At the hybrid DFT (HSE06) level, CsPbVI6 (P1) shows a largest absolute integrated magnetization in any V atomic sphere of 1.97 μB.

At the r2SCAN+rVV10 with HSE06 band edges level, the 2D heterostructure ZrS2/MoSeS shows an electron barrier from MoSeS into ZrS2 of -0.634 eV.

At the DFT (r2SCAN) level, a (111) slab of cubic ScGd3O (Pm-3m) (terminated by a half-occupied layer of O over Gd3Sc) shows an outward relaxation of surface O atoms relative to the slab center of -1.64 angstrom.

According to DFT (r2SCAN), orthorhombic Cu3Pt2Ni3 (Pmmm) has a formation energy per atom of -0.07 eV/atom.

According to DFT (r2SCAN), hexagonal Ga3PtY3Si2 (P-62m) has a DOS(EF) of 0.41 per eV per atom.

According to DFT (r2SCAN), Sc5Mg2Rh2In (P4/mbm) has a DOS(EF) of 0.75 per eV per atom.

At the r2SCAN shifted to the HSE06 gap level, rhombohedral perovskite barium cerate shows a refractive index perpendicular to the c axis at 589 nm of 2.13 and a refractive index along the c axis at 589 nm of 2.09.

According to DFT (r2SCAN), Nb3Mn (Immm) has a width of the hyperbolic frequency range of 0.00 eV and an average interband dielectric loss factor ε″ over the 800–2500 nm band of 66.

According to r2SCAN with HSE06 band edges, O vacancy in CaY2ZrO6 (R3) (site 9b at 0.06 0.67 0.27) (remark: further charges may be stable) has a zero-phonon energy for hole capture at a centre of charge +1 of 3.27 eV, a mean phonon energy ħω for hole capture at q = +1 of 50 meV and an Eem (radiative h⁺ capture, initial charge +1) of 2.18 eV.

According to MACE-MPA-0 (machine-learned potential), CaCu4P2 (R-3m) has a lowest q = 0 optical phonon frequency ν_opt (minus sign if imaginary) of 95.08 cm-1.

At the DFT (r2SCAN) level, Ca2BeSi2O7 (P-421m) shows a modulus of rigidity of 66.7 GPa, an E of 168 GPa, a Poisson's ratio of 0.26, a theoretical density of 3.12 g/cc, an inverse volume compressibility of 118 GPa and a universal elastic anisotropy index of 0.36. Experimentally, it has a density of 3.03 g/cm³ (gugiaite).

At the r2SCAN+DMFT at 600 K with no U on the anions and a fixed double counting level, FeCoP2 (Pmn21) (double counting: fixed, bands: r2scan, kelvin: 600, wavelength: 5000) shows a PM-phase bandgap Eg in the DMFT calculation of optical spectra of 0.0 eV, a 5000 nm optical reflectivity within DMFT of 89 %, an absorption coefficient at a wavelength of 5000 nm from dynamical mean-field theory of 25.0 per μm, a DMFT optical conductivity integrated up to 0.5 eV, normalized to the band-structure value of 90 %, a DMFT solar absorptance of a flat surface of 52 % and a T_vis of a 10 nm metal film from DMFT of 28 %.

According to r2SCANh, triclinic FrRb11O11C12N12S (P1) has a calculated E_gap of 5.57 eV.

According to DFT (r2SCAN), a (0001) slab of rhombohedral CaBa2C6O6N6 (R-3) (terminated by Ba over C3O3N3, from the bulk band edges) has a surface EA of 0.98 eV.

According to DFT (r2SCAN), monoclinic Cu2Pd8Zr (C2/m) has a 450 nm reflectance of 56 %, a 550 nm reflectance of 61 %, a 633 nm reflectance of 65 % and a 650 nm reflectance of 65 %.

According to DFT (r2SCAN), tetragonal InPtNi2 (I4/mmm) has an electron occupation of the 5p subshell per indium atom of 2.4 and an occupied In 5p band centre relative to EF of -4.07 eV.